Crystal & Space group & Theory & Remark & Total spin moment [μB per formula unit] \\
\hline
Cu1 F2 & #29 & r2SCAN+rVV10 & - & 0.00 \\
Co1 Nb1 Te2 & #64 & r2SCAN+rVV10 & - & 0.00 \\
Ag2 Cr3 Mn1 O8 & #160 & PBE+U & another spin order may be lower & 12.99 \\
Fe2 O3 & #2 & r2SCAN meta-GGA & - & 2.5 \\
Co1 Fe3 Ni2 & #156 & DFT (PBEsol) & another spin order may be lower & 8.48 \\
Al4 Cu5 Ru1 & #156 & r2SCAN+rVV10 & another spin order may be lower & 1.06 \\
Fe2 O9 S2 & #12 & r2SCAN+U+rVV10 & - & 0.00 \\
Pb1 Th1 & #225 & r2SCAN meta-GGA & - & 0.00 \\
La2Mo5N9 & P4/mmm & r2SCAN meta-GGA & - & 0.00 \\
Ba11 In6 O3 & #140 & r2SCAN+rVV10 & - & 0.00 \\
Co1 Ge1 Ru1 Si1 & #31 & vdW-DF-cx & - & 0.40 \\
Si3 U1 & #221 & revPBE+D3 & - & 0.00 \\
RbCoVO4 & Pna21 & r2SCAN meta-GGA & - & 0.00 \\
Co5 In2 Ni1 & #139 & r2SCAN meta-GGA & another spin order may be lower & 7.82 \\
Nb2 O9 Sr3 Ti1 & #164 & r2SCAN+U & - & 0.20 \\
Co2 Ir3 W1 & #12 & HSE06 hybrid DFT & another spin order may be lower & 3.97 \\
As2 H1 Na2 Ti2 & #139 & r2SCAN+rVV10 & - & 0.00 \\
Li2NiO3 & C2/m & r2SCAN+U & - & 0.00 \\
Ho3 N1 Sn1 & #221 & DFT (PBEsol) & 4f moments left out & 0.00 \\
Cr1 Mn1 O4 V1 & #15 & r2SCAN meta-GGA & - & 0.00 \\
Al1 Mo1 Si1 & #153 & r2SCAN meta-GGA & - & 0.00 \\
Ta2NiGa3 & P63/mmc & r2SCAN meta-GGA & - & 0.00 \\
Bi1 Ir1 O6 Ra2 & #225 & r2SCAN meta-GGA & - & 2.0 \\
Al1 Pt1 Th1 & #189 & r2SCAN meta-GGA & - & 0.00 \\
In1 Li1 Rh1 V1 & #216 & r2SCAN meta-GGA & - & 0.00 \\
Al1 Te6 W3 & #44 & r2SCAN+rVV10 & - & 0.00 \\
NpO2F2 & R-3m & HISS & other calculations of this phase find no net moment & 1.0 \\
Al1 Cr1 S6 Sc2 & #146 & r2SCAN meta-GGA & - & 3.0 \\
EuPtGe3 & I4mm & TASK & other calculations of this phase find no net moment & 6.76 \\
Mn1 Si1 Tc2 & #225 & r2SCAN meta-GGA & - & 0.00 \\
Na2 Pt2 Si1 Sn1 & #4 & r2SCAN meta-GGA & - & 0.00 \\
Al2 Fe1 Hf2 V1 & #63 & r2SCAN meta-GGA & - & 0.22 \\